We ran r2SCAN with HSE06 band edges on the Ho$_{\mathrm{Y}}$ defect in hexagonal yttrium indium oxide in No. 185 (site 2a at 0 0 0, in the growth that favours it most) (remark: further charges may be stable) and found that its formation energy at the VBM for charge state 0 is 0.12 eV.
We ran r2SCAN with HSE06 band edges on interstitial Ta in LuTaO4 in I41/a (in the growth that favours it most) (remark: further charges may be stable; From another starting structure this defect rearranged the whole cell, so a lower form exists, its energies are upper limits, and its levels may be wrong) and found that its formation energy at the VBM for charge state +5 is -14.28 eV, its formation energy at the VBM for charge state +4 is -10.52 eV, its formation energy at the VBM for charge state +3 is -7.09 eV, its formation energy at the VBM for charge state +2 is -3.18 eV and its formation energy at the VBM for charge state 0 is 5.46 eV.
We ran r2SCAN+rVV10 with HSE06 band edges on the Sn$_{\mathrm{Sb}}$ defect in SbAs$_{3}$Se$_{6}$ in No. 11 (in the growth that favours it most) and found that its formation energy at the VBM for charge state +1 is 0.80 eV, its formation energy at the VBM for charge state 0 is 0.67 eV and its formation energy at the VBM for charge state -1 is 0.67 eV.
We ran r2SCAN+rVV10 with HSE06 band edges on the Cl$_{\mathrm{i}}$ defect in CdCON$_{2}$H$_{4}$Cl$_{2}$ in No. 2 (in equilibrium with the phases into which the crystal would decompose) and found that its formation energy at the VBM for charge state +1 is 1.25 eV, its formation energy at the VBM for charge state 0 is 3.15 eV and its formation energy at the VBM for charge state -1 is 4.86 eV.